{"compound": "Mn₂O₅V", "space_group": "C2/c, no. 15", "method": "r2SCAN+U", "Debye average elastic wave velocity (vm) [km s⁻¹]": 4.09, "highest acoustic velocity v_max over all propagation directions [km s⁻¹]": 7.68, "minimum sound velocity over all directions [km s⁻¹]": 3.39, "acoustic impedance Z (polycrystal) [MRayl]": 27.5, "Cahill–Watson–Pohl κL,min at room temperature [W m⁻¹ K⁻¹]": 1.21}